compound & symmetry & method & result \\
\hline
β-Ga2O3 & C2/m & MACE-MPA-0 (machine-learned potential) & unit cell volume (Z = 4) 218.6 Å³; volume per atom 10.93 Å³ \\
orthorhombic SnSe & Pnma, orthorhombic & r2SCAN+rVV10 & cell volume 217.4 Å³; number of formula units Z 4 \\
Tb$_{2}$MgGe$_{2}$ & P4/mbm, tetragonal & r2SCAN & conventional cell volume (10 atoms) 224.5 Å³ \\
diamond (C) & - & MS2 & volume of the unit cell (8 atoms) 44.80 Å³ \\
Ca$_{6}$Pt$_{2}$Au & Immm, orthorhombic & r2SCAN & conventional cell volume 518.6 Å³; number of formula units Z 2; volume per atom 28.81 Å³ \\
Mg$_{2}$HgSe$_{3}$ & Cc, monoclinic & r2SCAN & volume of the conventional unit cell 654.0 Å³; number of atoms in the cell 24; volume per atom 27.25 Å³ \\
Ag$_{3}$FeSc$_{3}$RhO$_{9}$ & P3m1, trigonal & r2SCAN+U & cell volume 219.6 Å³; number of formula units Z 1 \\
Hf$_{2}$NbB$_{2}$ & P4/mbm, tetragonal & r2SCAN & cell volume 139.0 Å³; number of formula units Z 2 \\
Cu$_{2}$HgSe$_{2}$ & P2$_{1}$/c, monoclinic & r2SCAN & unit cell volume (10 atoms) 216.4 Å³ \\
ordered W$_{0.5}$Mo$_{0.5}$ & Cmmm, orthorhombic & PBE & volume of the conventional unit cell 63.97 Å³; number of atoms in the cell 4 \\
BSiGeP & Cc, monoclinic & r2SCAN & volume of the unit cell 255.5 Å³; number of formula units Z 4; volume per atom 15.97 Å³ \\
V3Si2O8 & Cmce & r2SCAN & unit cell volume 520.0 Å³; number of atoms in the cell 52; volume per atom 10.00 Å³ \\
TlAlF$_{4}$ & P4/mmm, tetragonal & r2SCAN & unit-cell volume (6 atoms) 83.82 Å³; volume per atom 13.97 Å³ \\
HgBe$_{4}$Se$_{2}$Te$_{3}$ & R3m, rhombohedral & HSE06 & unit cell volume (hexagonal axes, Z = 3) 673.7 Å³ \\
Ac$_{4}$Se$_{3}$STe$_{2}$ & Cm, monoclinic & PBEsol & unit-cell volume 676.7 Å³; number of formula units Z 2 \\
RuB & P-6m2 & LDA & unit cell volume (2 atoms) 19.44 Å³; volume per atom 9.720 Å³ \\
LaYMn$_{2}$Al$_{6}$ & Fm$\bar{3}$m, cubic & MACE-MPA-0 (machine-learned potential) & unit cell volume 765.0 Å³; number of atoms in the cell 40; volume per atom 19.12 Å³ \\
Fe3Rh & R-3m & MACE-MPA-0 (machine-learned potential) & volume of the conventional unit cell (hexagonal axes, 12 atoms) 154.7 Å³ \\
Na$_{2}$AcLuSe$_{4}$ & P2/m, monoclinic & HSE06 & unit cell volume 222.6 Å³; number of formula units Z 1 \\
inverse perovskite Sr$_{3}$SnO & - & PBEsol & unit-cell volume 132.6 Å³; number of formula units Z 1; volume per atom 26.53 Å³ \\
BiIn$_{2}$Te$_{3}$ & Immm, orthorhombic & r2SCAN+rVV10 & unit cell volume (12 atoms) 377.3 Å³ \\
BaSrCa4P2As2 & I4mm & MS2 & unit-cell volume 700.9 Å³; number of formula units Z 2 \\
RaHfSe$_{3}$ & P6$_{3}$/mmc, hexagonal & r2SCAN+rVV10 & cell volume (10 atoms) 288.1 Å³ \\
Ba$_{2}$HfTiRh$_{2}$As$_{4}$ & C222, orthorhombic & PBEsol & volume of the conventional unit cell (20 atoms) 440.5 Å³; volume per atom 22.03 Å³ \\
NiCr$_{2}$O$_{4}$ & Imma, orthorhombic & PBE & volume of the unit cell (Z = 4) 288.1 Å³; volume per atom 10.29 Å³ \\
WOCl4 & I4 & optB88-vdW & unit cell volume 279.6 Å³; number of formula units Z 2 \\
LaCu$_{2}$Ga & R$\bar{3}$m, rhombohedral & r2SCAN & cell volume V (hexagonal axes, 12 atoms) 233.9 Å³ \\
Sc$_{6}$Sn$_{2}$C & Fm$\bar{3}$m, cubic & HSE06 & unit cell volume 740.9 Å³; number of atoms in the cell 36; volume per atom 20.58 Å³ \\
Ca$_{2}$ZnBi$_{2}$ & Ibam, orthorhombic & PET-MAD-S 1.6 (machine-learned potential) & volume of the conventional unit cell 597.2 Å³; number of formula units Z 4; volume per atom 29.86 Å³ \\
Nb31CrGe15B & Cm & PBEsol & unit-cell volume 1576 Å³; number of atoms in the cell 96 \\
Cs$_{4}$Mn$_{3}$V$_{4}$O$_{15}$ & R3, rhombohedral & r2SCAN+U & unit-cell volume (hexagonal axes, Z = 3) 1487 Å³ \\
Mg$_{6}$Cd$_{2}$SeS$_{7}$ & P3m1, trigonal & r2SCAN & unit cell volume 380.0 Å³; number of atoms in the cell 16; volume per atom 23.75 Å³ \\